Computed values

HSEsol predicts that Al2Ni4HfSc in P-6m2 has a lowest optical phonon at the zone centre (negative if imaginary) of 114.7 cm⁻¹.